First-principles data

trigonal Sc4In2O9 (scandium indium oxide) [P-3c1, no. 165] by r²SCANh → magnetic moment 0.00 μB per formula unit
monoclinic Li2ScZr4Se8 (lithium scandium zirconium selenide) [C2/m, no. 12] by DFT (r2SCAN) → magnetic moment 0.00 μB per formula unit
orthorhombic Ca7Cu8NiO16 (calcium copper nickel oxide) [Amm2, no. 38] by hybrid DFT (HSE06) → magnetic moment 0.00 μB per formula unit
cubic Be2P (beryllium phosphide) [Fm-3m, no. 225] by DFT (r2SCAN) → magnetic moment 0.00 μB per formula unit
AgAlO2 [Pna21] by DFT (r2SCAN) → magnetic moment 0.00 μB per formula unit
trigonal NaSrNpBr6 (sodium strontium neptunium bromide) [P-31c, no. 163] by r²SCAN+rVV10 → magnetic moment 4.00 μB per formula unit
monoclinic Zr4Pt3Be2Si3 (zirconium platinum beryllium silicide) [Pm, no. 6] by DFT (r2SCAN) → magnetic moment 0.00 μB per formula unit
rhombohedral Mo2O3 (molybdenum oxide) [R-3c, no. 167] by r²SCAN+U → magnetic moment 0.00 μB per formula unit
monoclinic Y-Ni compound Y5Ni2 [C2/c, no. 15] by DFT (r2SCAN) → magnetic moment 0.00 μB per formula unit
tetragonal CsInS2 (cesium indium sulfide) [I-42d, no. 122] by DFT (r2SCAN) → magnetic moment 0.00 μB per formula unit
half-Heusler NbCoSn by r²SCAN+rVV10 → magnetic moment 0.00 μB per formula unit
LiLaCu2P2 [P-3m1] by DFT (r2SCAN) → magnetic moment 0.00 μB per formula unit
orthorhombic IrS2 (iridium sulfide) [Pnma, no. 62] by r²SCAN+rVV10 → magnetic moment 0.00 μB per formula unit
triclinic Pb4La2O7 (lead lanthanum oxide) [P-1, no. 2] by r²SCAN+rVV10 → magnetic moment 0.00 μB per formula unit
tetragonal UNi2Si2 (uranium nickel silicide) [I4/mmm, no. 139] by HISS → magnetic moment 0.00 μB per formula unit
monoclinic Bi1 O3 Sb1 [P21/c, no. 14] by DFT (r2SCAN) → magnetic moment 0.00 μB per formula unit
Cr3SiTe3 [P63/m] by DFT (r2SCAN) → magnetic moment 0.00 μB per formula unit
tetragonal Hf-Ru-Os compound Hf4RuOs3 [I4/mmm, no. 139] by DFT (r2SCAN) → magnetic moment 0.00 μB per formula unit
hexagonal Ti-Li compound Ti2Li [P63/mmc, no. 194] by DFT (LDA) → magnetic moment 0.00 μB per formula unit
tetragonal VRu4Ge3 (vanadium ruthenium germanide) [I4/mmm, no. 139] by BEEF-vdW (remark: other calculations of this phase find no net moment) → magnetic moment 0.78 μB per formula unit
hexagonal Co6ZnGaGe4 (cobalt zinc gallium germanide) [P6/mmm, no. 191] by HSE12s (remark: doubtful: the cell isn't fully relaxed; another spin order may be lower) → magnetic moment 11.52 μB per formula unit
rhombohedral Na-Ag-Sn compound Na3AgSn [R3m, no. 160] by r²SCAN+rVV10 → magnetic moment 0.00 μB per formula unit
V4MoCr5 [P4/mmm] by DFT (r2SCAN) → magnetic moment 2.75 μB per formula unit
monoclinic Ca3Bi2O6 (calcium bismuth oxide) [P21/c, no. 14] by DFT (r2SCAN) → magnetic moment 0.00 μB per formula unit